Computed values

Ta3Mo(PO4)6 [R3, rhombohedral] by r2SCAN+U shifted to the HSE06 gap → long-wavelength refractive index 1.79, clamped-ion dielectric permittivity ε(∞) 3.22, refractive index at 589 nm 1.86, static electronic birefringence 0.008, optical birefringence at 589 nm 0.009, direct absorption edge (α = 1 μm⁻¹) 2.56 eV
Ag2TeS [P1] by r2SCAN+rVV10 shifted to the HSE06 gap → long-wavelength refractive index 3.31, clamped-ion dielectric permittivity ε(∞) 10.9, refractive index at 589 nm 3.73, static electronic birefringence 0.582, optical birefringence at 589 nm 0.595, direct absorption edge (α = 1 μm⁻¹) 1.23 eV
EuGa2Se2S2 [Cccm, orthorhombic] by r2SCAN+rVV10 shifted to the HSE06 gap → long-wavelength refractive index 2.32, clamped-ion dielectric permittivity ε(∞) 5.38, refractive index at 589 nm 2.48, static electronic birefringence 0.185, optical birefringence at 589 nm 0.224, direct absorption edge (α = 1 μm⁻¹) 2.24 eV
KAgMoBr6 [C2/c, monoclinic] by r2SCAN+U+rVV10 shifted to the HSE06 gap → long-wavelength refractive index 2.30, clamped-ion dielectric permittivity ε(∞) 5.27, refractive index at 589 nm 1.89, static electronic birefringence 0.518, optical birefringence at 589 nm 0.436, direct absorption edge (α = 1 μm⁻¹) 0.73 eV
Rb2NaPuCl6 [P21/c, monoclinic] by r2SCAN+rVV10 shifted to the HSE06 gap → long-wavelength refractive index 1.61, clamped-ion dielectric permittivity ε(∞) 2.58, refractive index at 589 nm 1.62, static electronic birefringence 0.007, optical birefringence at 589 nm 0.008, Abbe number 56
Sr2MnTe2F2 [P-4m2] by r2SCAN shifted to the HSE06 gap → long-wavelength refractive index 2.24, clamped-ion dielectric permittivity ε(∞) 5.02, refractive index at 589 nm 2.39, static electronic birefringence 0.098, optical birefringence at 589 nm 0.155, Abbe number 9.4
CaNiH3BP2O10 [C2/c, monoclinic] by r2SCAN+U shifted to the HSE06 gap → long-wavelength refractive index 1.64, clamped-ion dielectric permittivity ε(∞) 2.69, refractive index at 589 nm 1.65, static electronic birefringence 0.043, optical birefringence at 589 nm 0.044, Abbe number 77
BaLa2ZnS5 [I4/mcm, tetragonal] by r2SCAN shifted to the HSE06 gap → long-wavelength refractive index 2.48, clamped-ion dielectric permittivity ε(∞) 6.13, refractive index at 589 nm 2.62, static electronic birefringence 0.029, optical birefringence at 589 nm 0.042, direct absorption edge (α = 1 μm⁻¹) 3.15 eV
LaIBr2 [Cmcm, orthorhombic] by r2SCAN+rVV10 shifted to the HSE06 gap → long-wavelength refractive index 2.18, clamped-ion dielectric permittivity ε(∞) 4.77, refractive index at 589 nm 2.28, static electronic birefringence 0.092, optical birefringence at 589 nm 0.111, Abbe number 17
BaSr2Y2Cu2PtO10 [Cm, monoclinic] by r2SCAN shifted to the HSE06 gap → long-wavelength refractive index 2.02, clamped-ion dielectric permittivity ε(∞) 4.07, refractive index at 589 nm 2.06, static electronic birefringence 0.104, optical birefringence at 589 nm 0.123, Abbe number 31
AgPdIO6 [P-31c, trigonal] by r2SCAN shifted to the HSE06 gap → long-wavelength refractive index 2.73, clamped-ion dielectric permittivity ε(∞) 7.43, refractive index at 589 nm 4.04, static electronic birefringence 0.241, optical birefringence at 589 nm 0.255, direct absorption edge (α = 1 μm⁻¹) 2.12 eV
Rb3TlTe2O8 [P-3m1, trigonal] by r2SCAN shifted to the HSE06 gap → long-wavelength refractive index 1.80, clamped-ion dielectric permittivity ε(∞) 3.25, refractive index at 589 nm 1.86, static electronic birefringence 0.048, optical birefringence at 589 nm 0.051, Abbe number 17